With r²SCAN, we obtain for MgNi3B (Pm-3m, no. 221) a plasma frequency of 3.94 eV, a √⟨v_F²⟩ of 3.23 ×10⁵ m/s, a resistivity–mean free path product (ρλ) of 12.3 ×10⁻¹⁶ Ω m² and a spin polarization of the current of 45 %.
Calculations on RhGe (P21/c, no. 14) with r²SCAN yield a plasma frequency of 1.63 eV, a √⟨v_F²⟩ of 3.97 ×10⁵ m/s, a resistivity–mean free path product (ρλ) of 78.5 ×10⁻¹⁶ Ω m², a minimum unscreened plasma frequency of 1.55 eV, a maximum plasma energy ħω_p of 1.76 eV and an electrical resistivity times electron mean free path (ρ·λ) for transport along the best axis of 75.7 ×10⁻¹⁶ Ω m².
With r²SCAN, we obtain for HfPt (Pnma) a plasma frequency of 3.30 eV, a √⟨v_F²⟩ of 3.62 ×10⁵ m/s, a resistivity–mean free path product (ρλ) of 17.8 ×10⁻¹⁶ Ω m², a minimum unscreened plasma frequency of 3.08 eV, a maximum plasma energy ħω_p of 3.63 eV and an electrical resistivity times electron mean free path (ρ·λ) for transport along the best axis of 15.7 ×10⁻¹⁶ Ω m².
With r²SCAN, we obtain for Ba6Sr7 (R-3m, no. 166) a plasma frequency of 0.88 eV, a √⟨v_F²⟩ of 1.57 ×10⁵ m/s, a resistivity–mean free path product (ρλ) of 105 ×10⁻¹⁶ Ω m², a minimum unscreened plasma frequency of 0.76 eV, a maximum plasma energy ħω_p of 0.94 eV and an electrical resistivity times electron mean free path (ρ·λ) for transport along the best axis of 95.6 ×10⁻¹⁶ Ω m².
With r2SCAN+U+rVV10, we obtain for VOI2 (Immm, no. 71) a plasma frequency of 1.15 eV, a √⟨v_F²⟩ of 3.77 ×10⁵ m/s, a resistivity–mean free path product (ρλ) of 153 ×10⁻¹⁶ Ω m², a minimum unscreened plasma frequency of 0.06 eV, a maximum plasma energy ħω_p of 1.86 eV and an electrical resistivity times electron mean free path (ρ·λ) for transport along the best axis of 63.4 ×10⁻¹⁶ Ω m².
With r²SCAN, we obtain for LaPtAl (Pnma, no. 62) a plasma frequency of 2.56 eV, a √⟨v_F²⟩ of 3.57 ×10⁵ m/s, a resistivity–mean free path product (ρλ) of 30.9 ×10⁻¹⁶ Ω m², a minimum unscreened plasma frequency of 2.05 eV, a maximum plasma energy ħω_p of 2.91 eV and an electrical resistivity times electron mean free path (ρ·λ) for transport along the best axis of 26.9 ×10⁻¹⁶ Ω m².
Calculations on Cu5Te2Se2 (C2/m, no. 12) with r²SCAN yield a plasma frequency of 3.30 eV, a √⟨v_F²⟩ of 3.64 ×10⁵ m/s, a resistivity–mean free path product (ρλ) of 17.5 ×10⁻¹⁶ Ω m², a minimum unscreened plasma frequency of 2.31 eV, a maximum plasma energy ħω_p of 4.07 eV and an electrical resistivity times electron mean free path (ρ·λ) for transport along the best axis of 11.6 ×10⁻¹⁶ Ω m².
Calculations on Cs6PtCl2 (Pnnm) with r2SCAN+rVV10 yield a plasma frequency of 0.50 eV, a √⟨v_F²⟩ of 2.49 ×10⁵ m/s, a resistivity–mean free path product (ρλ) of 521 ×10⁻¹⁶ Ω m², a minimum unscreened plasma frequency of 0.43 eV, a maximum plasma energy ħω_p of 0.60 eV and an electrical resistivity times electron mean free path (ρ·λ) for transport along the best axis of 413 ×10⁻¹⁶ Ω m².
Calculations on Ti2In2C (R-3m, no. 166) with r²SCAN yield a plasma frequency of 4.47 eV, a √⟨v_F²⟩ of 5.62 ×10⁵ m/s, a resistivity–mean free path product (ρλ) of 14.8 ×10⁻¹⁶ Ω m², a minimum unscreened plasma frequency of 2.15 eV, a maximum plasma energy ħω_p of 5.26 eV and an electrical resistivity times electron mean free path (ρ·λ) for transport along the best axis of 10.7 ×10⁻¹⁶ Ω m².
With r²SCAN, we obtain for Sc4MgRu3 (P4/mmm, no. 123) a plasma frequency of 5.12 eV, a √⟨v_F²⟩ of 5.27 ×10⁵ m/s, a resistivity–mean free path product (ρλ) of 10.6 ×10⁻¹⁶ Ω m², a minimum unscreened plasma frequency of 4.81 eV, a maximum plasma energy ħω_p of 5.70 eV and an electrical resistivity times electron mean free path (ρ·λ) for transport along the best axis of 8.97 ×10⁻¹⁶ Ω m².
With r²SCAN, we obtain for YMnFeP2 (I-4m2, no. 119) a plasma frequency of 2.08 eV, a √⟨v_F²⟩ of 2.81 ×10⁵ m/s, a resistivity–mean free path product (ρλ) of 34.1 ×10⁻¹⁶ Ω m², a minimum unscreened plasma frequency of 1.80 eV, a maximum plasma energy ħω_p of 2.55 eV and an electrical resistivity times electron mean free path (ρ·λ) for transport along the best axis of 25.3 ×10⁻¹⁶ Ω m².
Calculations on Sc3AuN (Pm-3m, no. 221) with r²SCAN yield a plasma frequency of 2.43 eV, a √⟨v_F²⟩ of 1.56 ×10⁵ m/s, a resistivity–mean free path product (ρλ) of 18.2 ×10⁻¹⁶ Ω m² and a spin polarization of the current of -24 %.
Calculations on NaCuCrS3 (P21/m) with r²SCAN yield a plasma frequency of 1.68 eV, a √⟨v_F²⟩ of 2.50 ×10⁵ m/s, a resistivity–mean free path product (ρλ) of 46.5 ×10⁻¹⁶ Ω m², a minimum unscreened plasma frequency of 0.40 eV, a maximum plasma energy ħω_p of 2.63 eV and an electrical resistivity times electron mean free path (ρ·λ) for transport along the best axis of 19.4 ×10⁻¹⁶ Ω m².
Calculations on Mg2Pd4In3 (P-3m1, no. 164) with r²SCAN yield a plasma frequency of 7.01 eV, a √⟨v_F²⟩ of 9.94 ×10⁵ m/s, a resistivity–mean free path product (ρλ) of 10.1 ×10⁻¹⁶ Ω m², a minimum unscreened plasma frequency of 6.44 eV, a maximum plasma energy ħω_p of 7.28 eV and an electrical resistivity times electron mean free path (ρ·λ) for transport along the best axis of 9.62 ×10⁻¹⁶ Ω m².
Calculations on PrPd3S4 (Pm-3n, no. 223) with r²SCAN yield a plasma frequency of 2.30 eV, a √⟨v_F²⟩ of 2.80 ×10⁵ m/s and a resistivity–mean free path product (ρλ) of 29.9 ×10⁻¹⁶ Ω m².
Calculations on InSn (P4/mmm, no. 123) with r²SCAN yield a plasma frequency of 9.67 eV, a √⟨v_F²⟩ of 14.0 ×10⁵ m/s, a resistivity–mean free path product (ρλ) of 7.72 ×10⁻¹⁶ Ω m², a minimum unscreened plasma frequency of 8.99 eV, a maximum plasma energy ħω_p of 9.99 eV and an electrical resistivity times electron mean free path (ρ·λ) for transport along the best axis of 7.35 ×10⁻¹⁶ Ω m².
Calculations on Zr3NiRh2Al3 (P-62m, no. 189) with r²SCAN yield a plasma frequency of 3.32 eV, a √⟨v_F²⟩ of 3.73 ×10⁵ m/s, a resistivity–mean free path product (ρλ) of 18.9 ×10⁻¹⁶ Ω m², a minimum unscreened plasma frequency of 1.85 eV, a maximum plasma energy ħω_p of 5.13 eV and an electrical resistivity times electron mean free path (ρ·λ) for transport along the best axis of 8.28 ×10⁻¹⁶ Ω m².
Calculations on Hf2AsTe2 (R-3m, no. 166) with r2SCAN+rVV10 yield a plasma frequency of 3.82 eV, a √⟨v_F²⟩ of 7.11 ×10⁵ m/s, a resistivity–mean free path product (ρλ) of 24.3 ×10⁻¹⁶ Ω m², a minimum unscreened plasma frequency of 1.68 eV, a maximum plasma energy ħω_p of 4.53 eV and an electrical resistivity times electron mean free path (ρ·λ) for transport along the best axis of 17.3 ×10⁻¹⁶ Ω m².
With r²SCAN, we obtain for Ir2Cu (P-3m1, no. 164) a plasma frequency of 7.47 eV, a √⟨v_F²⟩ of 6.53 ×10⁵ m/s, a resistivity–mean free path product (ρλ) of 6.02 ×10⁻¹⁶ Ω m², a minimum unscreened plasma frequency of 7.05 eV, a maximum plasma energy ħω_p of 7.67 eV and an electrical resistivity times electron mean free path (ρ·λ) for transport along the best axis of 5.80 ×10⁻¹⁶ Ω m².
Calculations on Hf3CAs (Cmcm, no. 63) with r²SCAN yield a plasma frequency of 3.32 eV, a √⟨v_F²⟩ of 4.44 ×10⁵ m/s, a resistivity–mean free path product (ρλ) of 20.9 ×10⁻¹⁶ Ω m², a minimum unscreened plasma frequency of 2.75 eV, a maximum plasma energy ħω_p of 4.17 eV and an electrical resistivity times electron mean free path (ρ·λ) for transport along the best axis of 13.5 ×10⁻¹⁶ Ω m².
Calculations on YZr2Ag (P4mm, no. 99) with r²SCAN yield a plasma frequency of 3.18 eV, a √⟨v_F²⟩ of 3.56 ×10⁵ m/s, a resistivity–mean free path product (ρλ) of 18.7 ×10⁻¹⁶ Ω m², a minimum unscreened plasma frequency of 2.67 eV, a maximum plasma energy ħω_p of 3.41 eV and an electrical resistivity times electron mean free path (ρ·λ) for transport along the best axis of 15.7 ×10⁻¹⁶ Ω m².
With r²SCAN, we obtain for La2PdCu3 (Pmm2, no. 25) a plasma frequency of 4.46 eV, a √⟨v_F²⟩ of 4.78 ×10⁵ m/s, a resistivity–mean free path product (ρλ) of 12.9 ×10⁻¹⁶ Ω m², a minimum unscreened plasma frequency of 3.72 eV, a maximum plasma energy ħω_p of 4.83 eV and an electrical resistivity times electron mean free path (ρ·λ) for transport along the best axis of 11.3 ×10⁻¹⁶ Ω m².
With r²SCAN, we obtain for Mg7Ni2Cu2 (C2/m, no. 12) a plasma frequency of 4.86 eV, a √⟨v_F²⟩ of 6.16 ×10⁵ m/s, a resistivity–mean free path product (ρλ) of 13.9 ×10⁻¹⁶ Ω m², a minimum unscreened plasma frequency of 3.77 eV, a maximum plasma energy ħω_p of 5.42 eV and an electrical resistivity times electron mean free path (ρ·λ) for transport along the best axis of 11.3 ×10⁻¹⁶ Ω m².
With r²SCAN, we obtain for ordered Sr0.5Ca0.5AuZn (P-3m1, no. 164) a plasma frequency of 5.39 eV, a √⟨v_F²⟩ of 7.03 ×10⁵ m/s, a resistivity–mean free path product (ρλ) of 13.2 ×10⁻¹⁶ Ω m², a minimum unscreened plasma frequency of 3.08 eV, a maximum plasma energy ħω_p of 6.24 eV and an electrical resistivity times electron mean free path (ρ·λ) for transport along the best axis of 10.2 ×10⁻¹⁶ Ω m².
With r²SCAN, we obtain for HfTiCu (P4/mmm) a plasma frequency of 3.10 eV, a √⟨v_F²⟩ of 3.44 ×10⁵ m/s, a resistivity–mean free path product (ρλ) of 19.1 ×10⁻¹⁶ Ω m², a minimum unscreened plasma frequency of 2.39 eV, a maximum plasma energy ħω_p of 3.40 eV and an electrical resistivity times electron mean free path (ρ·λ) for transport along the best axis of 15.6 ×10⁻¹⁶ Ω m².
Calculations on Ti7Ga3 (C2/m, no. 12) with r²SCAN yield a plasma frequency of 1.84 eV, a √⟨v_F²⟩ of 1.68 ×10⁵ m/s, a resistivity–mean free path product (ρλ) of 25.9 ×10⁻¹⁶ Ω m², a minimum unscreened plasma frequency of 1.27 eV, a maximum plasma energy ħω_p of 2.12 eV and an electrical resistivity times electron mean free path (ρ·λ) for transport along the best axis of 19.6 ×10⁻¹⁶ Ω m².
With r²SCAN, we obtain for U3Fe2Si7 (Cmmm) a plasma frequency of 1.55 eV, a √⟨v_F²⟩ of 1.87 ×10⁵ m/s, a resistivity–mean free path product (ρλ) of 44.3 ×10⁻¹⁶ Ω m², a minimum unscreened plasma frequency of 1.13 eV, a maximum plasma energy ħω_p of 2.04 eV and an electrical resistivity times electron mean free path (ρ·λ) for transport along the best axis of 26.1 ×10⁻¹⁶ Ω m².
With r²SCAN, we obtain for MnFeCo2 (P4/mmm) a plasma frequency of 4.30 eV, a √⟨v_F²⟩ of 4.14 ×10⁵ m/s, a resistivity–mean free path product (ρλ) of 14.3 ×10⁻¹⁶ Ω m², a minimum unscreened plasma frequency of 4.28 eV, a maximum plasma energy ħω_p of 4.35 eV and an electrical resistivity times electron mean free path (ρ·λ) for transport along the best axis of 14.1 ×10⁻¹⁶ Ω m².
Calculations on Nb12IrAu3 (Pmmm, no. 47) with r²SCAN yield a plasma frequency of 2.69 eV, a √⟨v_F²⟩ of 1.95 ×10⁵ m/s, a resistivity–mean free path product (ρλ) of 15.2 ×10⁻¹⁶ Ω m², a minimum unscreened plasma frequency of 2.62 eV, a maximum plasma energy ħω_p of 2.75 eV and an electrical resistivity times electron mean free path (ρ·λ) for transport along the best axis of 15.1 ×10⁻¹⁶ Ω m².
With r2SCAN+rVV10, we obtain for BaAgAuSb2 (P4/nmm, no. 129) a plasma frequency of 4.03 eV, a √⟨v_F²⟩ of 6.88 ×10⁵ m/s, a resistivity–mean free path product (ρλ) of 22.6 ×10⁻¹⁶ Ω m², a minimum unscreened plasma frequency of 2.44 eV, a maximum plasma energy ħω_p of 4.62 eV and an electrical resistivity times electron mean free path (ρ·λ) for transport along the best axis of 17.3 ×10⁻¹⁶ Ω m².
Calculations on MgGaAl (P-6m2, no. 187) with r²SCAN yield a plasma frequency of 8.91 eV, a √⟨v_F²⟩ of 12.9 ×10⁵ m/s, a resistivity–mean free path product (ρλ) of 8.56 ×10⁻¹⁶ Ω m², a minimum unscreened plasma frequency of 8.61 eV, a maximum plasma energy ħω_p of 9.05 eV and an electrical resistivity times electron mean free path (ρ·λ) for transport along the best axis of 8.37 ×10⁻¹⁶ Ω m².
With r²SCAN, we obtain for ScPdPtCu (F-43m) a plasma frequency of 4.95 eV, a √⟨v_F²⟩ of 5.46 ×10⁵ m/s and a resistivity–mean free path product (ρλ) of 11.7 ×10⁻¹⁶ Ω m².